First-principles data

compound, symmetry, functional, remark, Pugh's ratio B/G, longitudinal sound velocity [km/s], transverse sound velocity [km/s], mean acoustic wave velocity [km/s], θ_Debye [K], minimum lattice contribution to the thermal conductivity [W/(m K)]
La3 Mg2 Zn7, "R-3m, no. 166", DFT (r2SCAN), "metallic, and in good metals electrons carry most of the heat", 3.74, 3.59, 1.60, 1.80, 195, 0.50